Crystal; Symmetry; Method; Result
La6Ir2Pt; P-31m, #162; r2SCAN meta-GGA; "E_hull 34 meV/atom; cohesive energy 5.56 eV atom⁻¹; total density of states (TDOS) at EF 0.76 per eV per atom; bare Sommerfeld coefficient 16.11 mJ/(mol K²); density 7.70 g/cm^3; formation energy with SOC -0.701 eV atom⁻¹"
ordered V3In0.25Al0.75; Pmmm, #47; r2SCAN meta-GGA; "E_hull 92 meV/atom; cohesive energy 4.45 eV atom⁻¹; total density of states (TDOS) at EF 0.86 per eV per atom; bare Sommerfeld coefficient 8.08 mJ/(mol K²); density 5.72 g/cm^3"